Compound & Space group & Theory & Remark & Result \\
\hline
cristobalite-like GeSe2 & I-42d & optB88-vdW & - & unit-cell volume 330.1 Å³; number of atoms in the cell 12; volume per atom 27.51 Å³ \\
CoRuNi2Si2 & Pmn21 & PBEsol & - & unit-cell volume 134.6 Å³; number of atoms in the cell 12 \\
D022 VPt3 & I4/mmm & optB88-vdW & - & unit-cell volume (8 atoms) 120.2 Å³ \\
CaMnO3 & Pnma & PBE+U & - & unit-cell volume 216.6 Å³; number of atoms in the cell 20; volume per atom 10.83 Å³ \\
Ba2Nb2TeO10 & Pbca & r²SCAN+rVV10 & - & unit-cell volume 890.4 Å³; number of atoms in the cell 60 \\
NaAgNb2O6 & R3 & r2SCAN & - & unit-cell volume (hexagonal axes, Z = 3) 364.2 Å³ \\
NbVIr2 & P4/mmm & PBEsol & - & unit-cell volume (Z = 1) 58.12 Å³; volume per atom 14.53 Å³ \\
AgIn & Pnma & r2SCAN & - & unit-cell volume (8 atoms) 169.0 Å³ \\
Mg2NiIr5B2 & P4/mbm & r2SCAN & - & unit-cell volume 252.6 Å³; number of formula units Z 2; volume per atom 12.63 Å³ \\
Au2P3 & C2/m & r2SCAN & - & unit-cell volume (Z = 4) 383.1 Å³; volume per atom 19.16 Å³ \\
MoNi5 & Cmmm & EAM (force field) & - & unit-cell volume 137.7 Å³; number of formula units Z 2; volume per atom 11.47 Å³ \\
double perovskite Ba2MgMoO6 & - & r2SCAN & - & unit-cell volume (Z = 4) 530.4 Å³ \\
Sc3SbSe6 & C2/m & r²SCAN+rVV10 & - & unit-cell volume (20 atoms) 508.2 Å³; volume per atom 25.41 Å³ \\
InAl3N2As2 & Cmm2 & PET-OMAD-S (machine-learned potential) & doubtful: it relaxed to a cell whose proportions differ from the given one's by over 8% & unit-cell volume 270.5 Å³; number of formula units Z 2 \\
NaLiNb2S4 & P-3m1 & PET-OMAD-S (machine-learned potential) & - & unit-cell volume (8 atoms) 131.5 Å³ \\
ordered W0.5Mo0.5S0.5Te1.25Se0.25 & Cm & r²SCAN+D3(BJ) & - & unit-cell volume 563.3 Å³; number of atoms in the cell 24; volume per atom 23.47 Å³ \\
Pt3Sb2 & Ibam & r2SCAN & - & unit-cell volume 386.2 Å³; number of atoms in the cell 20 \\
GaI2 & C2 & PBEsol & - & unit-cell volume (12 atoms) 464.0 Å³ \\
HgTiTe2 & P6_3/mmc & r2SCAN & - & unit-cell volume (Z = 2) 237.6 Å³ \\
La3Pt4Zn2Cd2 & Imm2 & PET-OMAD-S (machine-learned potential) & - & unit-cell volume 468.3 Å³; number of formula units Z 2 \\
LiKSTe4 & I-4 & PBEsol & doubtful: it relaxed to a cell whose proportions differ from the given one's by over 8% & unit-cell volume (Z = 2) 475.8 Å³; volume per atom 33.99 Å³ \\
VNi & P4/mmm & PBEsol & - & unit-cell volume 22.99 Å³; number of formula units Z 1; volume per atom 11.50 Å³ \\
FePdCu2 & P4mm & r²SCAN+rVV10 & - & unit-cell volume (4 atoms) 49.83 Å³ \\
MgB2N2 & R-3m & r2SCAN & - & unit-cell volume (hexagonal axes) 108.3 Å³; number of formula units Z 3 \\